{"compound": "LiC3O6(PF6)", "space_group": "R-3, no. 148", "method": "DFT-r2SCAN", "volume [Å³/atom]": 13.5}